{"compound": "PdCu3Au3", "space_group": "R-3", "method": "HSE06", "theoretical band-gap energy [eV]": 0.00}
{"compound": "CdZnSn2Sb4", "space_group": "I-4", "method": "r2SCAN+rVV10", "volumetric mass density [g/cm^3]": 5.73, "energy relative to competing phases [meV atom⁻¹]": 4, "E_coh per atom [eV atom⁻¹]": 2.70}
{"compound": "Y4ScP5", "space_group": "I4/m", "method": "r²SCAN", "shear modulus of elasticity [GPa]": 64.1, "Young's modulus of elasticity [GPa]": 156, "transverse contraction ratio": 0.22, "volumetric mass density [g/cm^3]": 4.16, "bulk modulus −V(∂P/∂V) [GPa]": 91.4, "Ranganathan–Ostoja-Starzewski anisotropy index": 0.35}
{"compound": "Hf2ZrCoIr2Al3", "space_group": "Amm2", "method": "r²SCAN", "magnetization M [Bohr magnetons per atom]": 0.09}